Calculated properties

With r2SCAN meta-GGA, we obtain for IrRh2S6 [No. 12] a L* value of 75, an a* coordinate in CIELAB color space of -3, a CIE 1976 b* coordinate of -2 and a CIELAB chroma of 3.

Calculations on IrRuRh2Se8 [No. 10] with r2SCAN meta-GGA yield a L* value of 73, an a* coordinate in CIELAB color space of -2, a CIE 1976 b* coordinate of -3 and a CIELAB chroma of 4.

With r2SCAN meta-GGA, we obtain for Sc6SiS4 [Cmcm] a L* value of 70, an a* coordinate in CIELAB color space of 9, a CIE 1976 b* coordinate of 4 and a CIELAB chroma of 10.

With r2SCAN meta-GGA, we obtain for CuMg5 [No. 123] a L* value of 96, an a* coordinate in CIELAB color space of -1, a CIE 1976 b* coordinate of 0.00 and a CIELAB chroma of 1.

With r2SCAN meta-GGA, we obtain for Cu3MgSi2 [No. 71] a L* value of 69, an a* coordinate in CIELAB color space of 10, a CIE 1976 b* coordinate of -13 and a CIELAB chroma of 16.

With r2SCAN meta-GGA, we obtain for EuAuGe [Imm2] a L* value of 75, an a* coordinate in CIELAB color space of -2, a CIE 1976 b* coordinate of -1 and a CIELAB chroma of 2.

Calculations on Ga5Cu6Ca3 [No. 71] with r2SCAN meta-GGA yield a L* value of 83, an a* coordinate in CIELAB color space of -3, a CIE 1976 b* coordinate of 8 and a CIELAB chroma of 9.

Calculations on SnGa2Au3 [No. 51] with r2SCAN meta-GGA yield a L* value of 87, an a* coordinate in CIELAB color space of -1, a CIE 1976 b* coordinate of 1 and a CIELAB chroma of 1.